First-principles data

At the r²SCAN level, MgZn7Ga12 (space group R-3) shows a states at the Fermi level of 0.34 per eV per atom.
At the r²SCAN level, Tl2Mn2CrS6 (space group C2/m) shows a states at the Fermi level of 0.36 per eV per atom.
At the r²SCAN level, CaNi3 (space group R-3m) shows a states at the Fermi level of 0.69 per eV per atom.
At the r²SCAN level, Y2ScCu4Ge2Si2 (space group Immm) shows a states at the Fermi level of 0.18 per eV per atom.
According to r²SCAN, Zr3Au4Ge4 (space group Pm) has a states at the Fermi level of 0.18 per eV per atom.
According to r²SCAN, TiNi9Si2 (space group P4/mmm) has a states at the Fermi level of 0.40 per eV per atom.
According to r²SCAN, LaPtAlGe2 (space group I4mm) has a states at the Fermi level of 0.38 per eV per atom.
At the r²SCAN level, TiVS2 (space group Pmma) shows a states at the Fermi level of 0.36 per eV per atom.
According to r²SCAN, La2PdGa7 (space group P4mm) has a states at the Fermi level of 0.27 per eV per atom.
According to r²SCAN, MoPd4Cu (space group Pmmm) has a states at the Fermi level of 0.57 per eV per atom.
According to r²SCAN, Sr2Cu5Ga4 (space group Fmmm) has a states at the Fermi level of 0.38 per eV per atom.
At the r²SCAN level, Ta2Nb4Mo (space group P-1) shows a states at the Fermi level of 1.16 per eV per atom.
According to r²SCAN, Zr2FeCoIr2Al2 (space group P-4m2) has a states at the Fermi level of 0.14 per eV per atom.
At the r²SCAN level, SrPd6Sn4 (space group P-6m2) shows a states at the Fermi level of 0.36 per eV per atom.
At the r²SCAN level, Sc12Co6Te (space group Im-3) shows a states at the Fermi level of 0.58 per eV per atom.
According to r²SCAN, BaCa2MgAg4 (space group R-3m) has a states at the Fermi level of 0.57 per eV per atom.
According to r²SCAN, Ni3Pt2Ga8 (space group Cmmm) has a states at the Fermi level of 0.37 per eV per atom.
At the r²SCAN level, Pd9Ga2Bi (space group P4/mmm) shows a states at the Fermi level of 0.68 per eV per atom.
At the r²SCAN level, BaNi3S3 (space group P6_3/m) shows a states at the Fermi level of 0.35 per eV per atom.
At the r²SCAN level, Sc2Mg2AuCd3 (space group P-4m2) shows a states at the Fermi level of 0.34 per eV per atom.
According to r²SCAN, Sc2Bi (space group P4/nmm) has a states at the Fermi level of 0.64 per eV per atom.
At the r²SCAN level, MgCo4Ga5 (space group P4/mmm) shows a states at the Fermi level of 0.38 per eV per atom.
At the r²SCAN level, TiCoNiGa (space group F-43m) shows a states at the Fermi level of 0.21 per eV per atom.
At the r²SCAN level, TiMoB2 (space group Amm2) shows a states at the Fermi level of 0.17 per eV per atom.